Calculated properties

According to Boltzmann equation in r2SCAN, rhombohedral LuLiS2 [R-3m] (temperature: 300) has a mean relative phonon linewidth at room temperature (BTE, r2SCAN) of 8.4 %.
According to r2SCAN meta-GGA, orthorhombic CoZrSi [Pnma] has a ρ_calc of 6.68 g cm⁻³, an energy relative to the most stable decomposition products of -37 meV/atom, a cohesive energy of the solid of 5.84 eV per atom and a DOS at the Fermi level of 0.45 per eV per atom.
According to rev-vdW-DF2, LaPbTe2 [P4/mmm] has an electronic density of states near the Fermi level (within about 0.4 eV) of 0.554 states/eV per atom and a ΔH_mix relative to LaTe (Fm-3m) and PbTe (Fm-3m) of 45.01 meV/atom.
According to r2SCAN meta-GGA, sulvanite-type Cu3TaSe4 [P-43m] has a ρ_calc of 6.27 g cm⁻³, an energy relative to the most stable decomposition products of -90 meV/atom and a cohesive energy of the solid of 4.32 eV per atom.
According to r2SCAN+rVV10, orthorhombic BiInCs2H2 [Imm2] has a ρ_calc of 5.34 g cm⁻³, an energy relative to the most stable decomposition products of -43 meV/atom and a cohesive energy of the solid of 2.31 eV per atom.
According to r2SCAN meta-GGA, the monoclinic RhRu2 (001) surface [C2/m] (12.3 Å slab) has a ⟨dNN⟩ of 2.613 Å, a distance between the top and bottom atomic planes of the slab of 10.51 Å and a minimum distance between any two atoms of 2.574 Å.
According to r2SCAN meta-GGA, orthorhombic CaBaSbAs [P212121] has an enthalpy of formation of -1.19 eV per atom.
At the DFT-LDA level, Pb2CdTe3 [P-3m1] shows a mean atomic volume of 30.0 Å3/atom.